First-principles data

Task: estimate the r²SCAN+rVV10 result for orthorhombic La2ZnSe [No. 63].
Answer: density of states at the Fermi level 0.57 per eV per atom

Task: estimate the r2SCAN result for Ca2Au3Zn6 [P-62m].
Answer: modulus of elasticity in shear 19.5 GPa, modulus of elasticity in tension 53.4 GPa, Poisson's ratio 0.37, crystal density 8.34 g/cm³, K 69.2 GPa and universal elastic anisotropy index 0.13

Q: What does r2SCAN give for tetragonal ZrNi4Si2 [No. 136]?
A: The closest Ni–Si contact distance is 2.29 Å and the closest Zr–Si contact distance is 2.75 Å.

Task: estimate the r²SCAN+rVV10 result for monoclinic Tl3YSc2Te6 [No. 12].
Answer: me*[100] 0.56 m₀, me* along b 0.65 m₀ and effective mass of electrons along the ab-plane normal 23 m₀